DFT results

According to r2SCAN+rVV10, Cs₃CaSn₂Br₉ (P3̄m1, #164) has a band centre from the valence band top (filled shells, Br 4p) of -2.77 eV.
According to DFT-r2SCAN, VCoNi₂ (I4̄m2, #119) has a net magnetic moment of 0.18 μB/atom.
According to DFT-r2SCAN, Sr₂ZrIr₄Ge₃ (P4̄m2, #115) has a resistivity times mean free path along worst axis of 45.1 ×10⁻¹⁶ Ω m².
According to DFT-r2SCAN, Sn₃B₃O₇F (Pna2₁, #33) has a distance to the next valence band of 0.00 eV.
According to DFT-r2SCAN, SrNbTeO₆ (P3̄1c, #163) has a states at Fermi level with spin-orbit coupling of 0.38 per eV per atom.
According to r2SCAN with HSE06 band edges, interstitial Sn in NASICON-type RbSn₂(PO₄)₃ (remark: further charges may be stable) has a transition level above valence band (+4/+2) of 0.97 eV, a transition level below conduction band (+4/+2) of 4.73 eV, a transition level above valence band (+2/0) of 3.66 eV and a transition level below conduction band (+2/0) of 2.04 eV.
At the r2SCAN+rVV10 level, FrRb₂Au₃P₂ (R3̄m, #166) shows an energy above hull of 0.0 meV/atom, a density of 7.44 g/cm³ and a formation energy with spin-orbit coupling of -0.562 eV/atom.
According to DFT-r2SCAN, LaAlH₆ (R3̄m, #166) has a shear modulus of 47.3 GPa, a Young's modulus of 116 GPa, a Poisson ratio of 0.22, a density of 3.69 g/cm³, a hydrostatic bulk modulus of 67.3 GPa and a universal anisotropy index of 1.3.
According to r2SCAN+rVV10, Ag2TeSe2S (Cc) has an electrons per atom (filled shells, Ag 4d) of 9.8, a band centre from the valence band top (filled shells, Ag 4d) of -3.57 eV, an electrons per atom (filled shells, Te 5s) of 1.9, a band centre from the valence band top (filled shells, Te 5s) of -12.28 eV, an electrons per atom (filled shells, Te 5p) of 3.3 and an electrons per atom (filled shells, Se 4p) of 4.6.
According to GW (G₀W₀@PBEsol), YBiIn₂O₆ (P6̄m2, #187) (2/2 SL) has a theoretical band gap of 2.00 eV.
At the optPBE-vdW level, a neutral N interstitial in HfZr2MoN4 (P3m1) (32-atom cell) shows a density of states within about 0.4 eV of the Fermi level of 0.355 states/eV per atom.
At the DFT-r2SCAN level, Li₈LuO₆ (R3̄, #148) shows a plasma frequency of 1.33 eV, a rms Fermi velocity of 1.14 ×10⁵ m/s, a resistivity times mean free path of 34.6 ×10⁻¹⁶ Ω m², a lowest plasma frequency of 1.29 eV, a highest plasma frequency of 1.40 eV and a resistivity times mean free path along best axis of 33.5 ×10⁻¹⁶ Ω m².
At the DFT-r2SCAN level, VWCo₆ (P6̄m2, #187) shows a colour CIELAB (L*) of 86, a colour CIELAB (a*) of -1, a colour CIELAB (b*) of 0.00 and a colour CIELAB (C*) of 1.
According to DFT-r2SCAN, Pd₆Bi (R3̄m, #166) has a states at the Fermi level per eV per atom of its element (Pd 4d) of 0.44, a states at the Fermi level per eV per atom of its element (Bi 6s) of 0.056 and a states at the Fermi level per eV per atom of its element (Bi 6p) of 0.30.
At the DFT-HSE06 level, a defect pair of Ga at a substitutional site and N at a substitutional site in α-Ge shows a transition level above valence band (0/-1) of 0.61 eV, a transition level below conduction band (0/-1) of 0.14 eV, a transition level above valence band (-1/-2) of 0.69 eV and a transition level below conduction band (-1/-2) of 0.06 eV.
According to DFT-r2SCAN, Y₂Ni₂Se (R3̄m, #166) has a log moment slope with log volume of 0.52 and a hydrostatic bulk modulus of 91.3 GPa.